First-principles data

crystal & symmetry & method & total magnetization [μB per formula unit] \\
\hline
Mn$_2$MgSe$_3$ & Cmcm & LDA & 0.00 \\